First-principles data

At the RPA level, α-Nb2C (space group Pnma, No. 62) (structure relaxed at the r²SCAN level) shows a cohesive energy of 7.61 eV per atom. Measurements on Nb2C (hexagonal, P63/mmc) find a cohesive energy of 8.1 eV per atom (atomization energy from thermochemical data at 298 K).
According to r2SCAN meta-GGA, dolomite CaMg(CO3)2 (space group R-3, No. 148) has a cohesive energy of 5.92 eV per atom.